First-principles data

## clinosafflorite (cobalt diarsenide)
r²SCAN results
V_zz(Co): -3.50 ×10²¹ V/m²
(V_xx − V_yy)/V_zz at the Co site: 0.86
magnitude of the Co quadrupole coupling constant: 35.6 MHz
max. NQR freq. (Co): 7.02 MHz

## tetragonal silver(I) perrhenate (I41/a)
r²SCAN results
V_zz(Ag): -2.45 ×10²¹ V/m²
(V_xx − V_yy)/V_zz at the Ag site: 0.00
V_zz(Re): 5.45 ×10²¹ V/m²
(V_xx − V_yy)/V_zz at the Re site: 0.00
magnitude of the Re quadrupole coupling constant: 256 MHz
max. NQR freq. (Re): 76.7 MHz

## monoclinic Ag2 La8 Rh1 (C2/m)
r²SCAN results
V_zz(Rh): 5.06 ×10²¹ V/m²
(V_xx − V_yy)/V_zz at the Rh site: 0.02
V_zz(Ag): 7.81 ×10²¹ V/m²
(V_xx − V_yy)/V_zz at the Ag site: 0.49

## tetragonal C1 In1 Mn1 Y2 (P4/mmm)
r²SCAN results
V_zz(In): -2.79 ×10²¹ V/m²
(V_xx − V_yy)/V_zz at the In site: 0.00
magnitude of the In quadrupole coupling constant: 52.2 MHz
max. NQR freq. (In): 8.69 MHz
V_zz(C): -0.36 ×10²¹ V/m²
(V_xx − V_yy)/V_zz at the C site: 0.00

## Sr2Zn4InAl3 (P-4m2)
r²SCAN results
V_zz(Sr): 2.30 ×10²¹ V/m²
(V_xx − V_yy)/V_zz at the Sr site: 0.14
magnitude of the Sr quadrupole coupling constant: 16.9 MHz
max. NQR freq. (Sr): 2.82 MHz
V_zz(In): -5.87 ×10²¹ V/m²
(V_xx − V_yy)/V_zz at the In site: 0.00

## Sc4In2CN (P-3m1)
r²SCAN results
V_zz(N): 0.08 ×10²¹ V/m²
(V_xx − V_yy)/V_zz at the N site: 0.00
magnitude of the N quadrupole coupling constant: 0.041 MHz
max. NQR freq. (N): 0.031 MHz

## tetragonal Cu1 Pd2 Zr3 (P4/mmm)
r²SCAN results
V_zz(Pd): -3.98 ×10²¹ V/m²
(V_xx − V_yy)/V_zz at the Pd site: 0.00
magnitude of the Pd quadrupole coupling constant: 63.5 MHz
max. NQR freq. (Pd): 19.1 MHz
V_zz(Cu): 1.62 ×10²¹ V/m²
(V_xx − V_yy)/V_zz at the Cu site: 0.00

## CuScOSe (P4/nmm)
r²SCAN results
V_zz(Cu): -0.75 ×10²¹ V/m²
(V_xx − V_yy)/V_zz at the Cu site: 0.00
magnitude of the Cu quadrupole coupling constant: 3.97 MHz
max. NQR freq. (Cu): 1.98 MHz
V_zz(Sc): 4.35 ×10²¹ V/m²
(V_xx − V_yy)/V_zz at the Sc site: 0.00

## aeschynite-type YCrWO6
r2SCAN+U results
V_zz(Y): 5.54 ×10²¹ V/m²
(V_xx − V_yy)/V_zz at the Y site: 0.89
V_zz(Cr): 1.30 ×10²¹ V/m²
(V_xx − V_yy)/V_zz at the Cr site: 0.85
magnitude of the Cr quadrupole coupling constant: 4.73 MHz
max. NQR freq. (Cr): 2.63 MHz

## orthorhombic Ni3 Si1 W2 (Amm2)
r²SCAN results
V_zz(Si): 2.06 ×10²¹ V/m²
(V_xx − V_yy)/V_zz at the Si site: 0.17

## Mg2Ag7InSb2 (Cmmm)
r²SCAN results
V_zz(Mg): 0.46 ×10²¹ V/m²
(V_xx − V_yy)/V_zz at the Mg site: 0.45
magnitude of the Mg quadrupole coupling constant: 2.20 MHz
max. NQR freq. (Mg): 0.637 MHz
V_zz(In): -1.85 ×10²¹ V/m²
(V_xx − V_yy)/V_zz at the In site: 0.71

## rhombohedral Ga1 Rh2 Y4 (R-3m)
r²SCAN results
V_zz(Rh): -0.43 ×10²¹ V/m²
(V_xx − V_yy)/V_zz at the Rh site: 0.00
V_zz(Ga): -0.41 ×10²¹ V/m²
(V_xx − V_yy)/V_zz at the Ga site: 0.00
magnitude of the Ga quadrupole coupling constant: 1.68 MHz
max. NQR freq. (Ga): 0.841 MHz

## tetragonal Fe6 Si1 V1 (P4/mmm)
r²SCAN results
V_zz(V): -0.05 ×10²¹ V/m²
(V_xx − V_yy)/V_zz at the V site: 0.00
magnitude of the V quadrupole coupling constant: 0.061 MHz
max. NQR freq. (V): 0.013 MHz
V_zz(Si): 0.16 ×10²¹ V/m²
(V_xx − V_yy)/V_zz at the Si site: 0.00

## orthorhombic O1 Rb2 S3 U1 (Immm)
r2SCAN+rVV10 results
V_zz(Rb): -2.10 ×10²¹ V/m²
(V_xx − V_yy)/V_zz at the Rb site: 0.49
magnitude of the Rb quadrupole coupling constant: 6.78 MHz
max. NQR freq. (Rb): 3.52 MHz
V_zz(U): -28.3 ×10²¹ V/m²
(V_xx − V_yy)/V_zz at the U site: 0.88

## MnPdAs (Pnma)
r²SCAN results
V_zz(Mn): 1.31 ×10²¹ V/m²
(V_xx − V_yy)/V_zz at the Mn site: 0.51
magnitude of the Mn quadrupole coupling constant: 10.5 MHz
max. NQR freq. (Mn): 3.00 MHz
V_zz(As): 2.96 ×10²¹ V/m²
(V_xx − V_yy)/V_zz at the As site: 0.37

## triclinic Cr1 F1 O3 Se1 (P-1)
r2SCAN+U results
V_zz(F): 14.2 ×10²¹ V/m²
(V_xx − V_yy)/V_zz at the F site: 0.09

## cubic Ag1 Cu4 Er1 (F-43m)
r²SCAN results
V_zz(Er): 0.00 ×10²¹ V/m²
V_zz(Cu): -4.01 ×10²¹ V/m²
(V_xx − V_yy)/V_zz at the Cu site: 0.00
magnitude of the Cu quadrupole coupling constant: 21.3 MHz
max. NQR freq. (Cu): 10.7 MHz
V_zz(Ag): 0.00 ×10²¹ V/m²

## monoclinic Au1 Bi1 Ge1 (C2)
r2SCAN+rVV10 results
V_zz(Ge): 7.02 ×10²¹ V/m²
(V_xx − V_yy)/V_zz at the Ge site: 0.18
magnitude of the Ge quadrupole coupling constant: 33.3 MHz
max. NQR freq. (Ge): 5.53 MHz
V_zz(Bi): 13.0 ×10²¹ V/m²
(V_xx − V_yy)/V_zz at the Bi site: 0.39

## monoclinic Br1 F1 I1 Rb3 (C2/m)
r2SCAN+rVV10 results
V_zz(I): -1.72 ×10²¹ V/m²
(V_xx − V_yy)/V_zz at the I site: 0.88
magnitude of the I quadrupole coupling constant: 28.6 MHz
max. NQR freq. (I): 7.71 MHz
V_zz(Br): -0.92 ×10²¹ V/m²
(V_xx − V_yy)/V_zz at the Br site: 0.84

## orthorhombic Hf1 Pt1 Zn2 (Cmcm)
r²SCAN results
V_zz(Hf): 18.2 ×10²¹ V/m²
magnitude of the Hf quadrupole coupling constant: 1481 MHz
max. NQR freq. (Hf): 309 MHz
V_zz(Zn): 3.09 ×10²¹ V/m²
(V_xx − V_yy)/V_zz at the Zn site: 0.73

## monoclinic Se4 Te1 Ti1 (C2/m)
r2SCAN+rVV10 results
V_zz(Ti): -1.24 ×10²¹ V/m²
(V_xx − V_yy)/V_zz at the Ti site: 0.56
magnitude of the Ti quadrupole coupling constant: 7.40 MHz
max. NQR freq. (Ti): 1.53 MHz
V_zz(Te): 7.15 ×10²¹ V/m²
(V_xx − V_yy)/V_zz at the Te site: 0.02

## orthorhombic At1 Br4 Cs5 (Immm)
r2SCAN+rVV10 results
V_zz(At): 7.38 ×10²¹ V/m²
(V_xx − V_yy)/V_zz at the At site: 0.97

## trigonal La1 Np1 O6 Sc1 (P-31c)
r2SCAN+U results
V_zz(La): -1.38 ×10²¹ V/m²
(V_xx − V_yy)/V_zz at the La site: 0.00
magnitude of the La quadrupole coupling constant: 6.85 MHz
max. NQR freq. (La): 1.47 MHz
V_zz(Sc): 1.88 ×10²¹ V/m²
(V_xx − V_yy)/V_zz at the Sc site: 0.00

## monoclinic As2 Mg1 Pd5 (C2/m)
r²SCAN results
V_zz(Mg): 2.58 ×10²¹ V/m²
(V_xx − V_yy)/V_zz at the Mg site: 0.53
magnitude of the Mg quadrupole coupling constant: 12.4 MHz
max. NQR freq. (Mg): 3.54 MHz
V_zz(As): -2.17 ×10²¹ V/m²
(V_xx − V_yy)/V_zz at the As site: 0.41

## Y3Rh4In4 (Immm)
r²SCAN results
V_zz(In): -9.25 ×10²¹ V/m²
(V_xx − V_yy)/V_zz at the In site: 0.02
magnitude of the In quadrupole coupling constant: 173 MHz
max. NQR freq. (In): 28.8 MHz

## triclinic Cl8 Pb1 Sn2 Sr1 (P-1)
r2SCAN+rVV10 results
V_zz(Sr): 3.43 ×10²¹ V/m²
(V_xx − V_yy)/V_zz at the Sr site: 0.89
magnitude of the Sr quadrupole coupling constant: 25.3 MHz
max. NQR freq. (Sr): 3.93 MHz
V_zz(Pb): 7.92 ×10²¹ V/m²
(V_xx − V_yy)/V_zz at the Pb site: 0.93

## tetragonal Fe1 La2 Mn3 Si4 (P-4m2)
r²SCAN results
V_zz(La): 1.88 ×10²¹ V/m²
(V_xx − V_yy)/V_zz at the La site: 0.48
magnitude of the La quadrupole coupling constant: 9.35 MHz
max. NQR freq. (La): 1.95 MHz
V_zz(Fe): 0.36 ×10²¹ V/m²
(V_xx − V_yy)/V_zz at the Fe site: 0.00

## rhombohedral At1 B12 H12 Rb3 (R-3m)
r²SCAN results
V_zz(Rb): -3.57 ×10²¹ V/m²
(V_xx − V_yy)/V_zz at the Rb site: 0.33
magnitude of the Rb quadrupole coupling constant: 11.5 MHz
max. NQR freq. (Rb): 5.87 MHz
V_zz(At): -7.16 ×10²¹ V/m²
(V_xx − V_yy)/V_zz at the At site: 0.00

## monoclinic Cu3 F4 K2 O12 P4 (P21/c)
r2SCAN+U results
V_zz(K): 1.10 ×10²¹ V/m²
(V_xx − V_yy)/V_zz at the K site: 0.97
magnitude of the K quadrupole coupling constant: 1.60 MHz
max. NQR freq. (K): 0.916 MHz

## tetragonal Ge1 Ni1 Pt2 (I4/mcm)
r²SCAN results
V_zz(Ni): -3.08 ×10²¹ V/m²
(V_xx − V_yy)/V_zz at the Ni site: 0.00
magnitude of the Ni quadrupole coupling constant: 12.0 MHz
max. NQR freq. (Ni): 6.02 MHz
V_zz(Ge): -3.10 ×10²¹ V/m²
(V_xx − V_yy)/V_zz at the Ge site: 0.00

## Ag2SnSb (C2/m)
r²SCAN results
V_zz(Sn): -8.73 ×10²¹ V/m²
(V_xx − V_yy)/V_zz at the Sn site: 0.49
V_zz(Sb): -17.4 ×10²¹ V/m²
(V_xx − V_yy)/V_zz at the Sb site: 0.51
magnitude of the Sb quadrupole coupling constant: 228 MHz
max. NQR freq. (Sb): 65.3 MHz

## CuCdGaS3 (Cm)
r²SCAN results
V_zz(Ga): -4.93 ×10²¹ V/m²
(V_xx − V_yy)/V_zz at the Ga site: 0.28
magnitude of the Ga quadrupole coupling constant: 20.4 MHz
max. NQR freq. (Ga): 10.3 MHz